DFT results

Task: estimate the r²SCAN+U shifted to the HSE06 gap result for monoclinic barium lanthanum tungsten oxide Ba2LaWO6 in P21/c, monoclinic.
Answer: index of refraction at 589 nm for light polarized perpendicular to the ab-plane 1.97, refractive index n along [010] at λ = 589 nm 2.10 and refractive index n along [100] at λ = 589 nm 2.10

Q: What does r²SCAN+rVV10 shifted to the HSE06 gap give for triclinic C10H13NO5Rh in P-1, triclinic?
A: The principal refractive index at 589 nm (50° from b) is 1.64, the principal refractive index at 589 nm (39° from a) is 1.79 and the refractive index at 44° from [001] at a wavelength of 589 nm is 2.04.